{"compound": "RbLiIrCl6", "space_group": "P312, No. 149", "method": "HSE06", "calculated band-gap energy [eV]": 1.27}